r2SCAN meta-GGA gives AgPdPt in P3m1 a states at Fermi level with spin-orbit coupling of 0.96 per eV per atom.

r2SCAN meta-GGA gives Pt3O4 in Pm-3n a states at Fermi level with spin-orbit coupling of 0.67 per eV per atom and a cohesive energy with spin-orbit coupling of 4.42 eV/atom.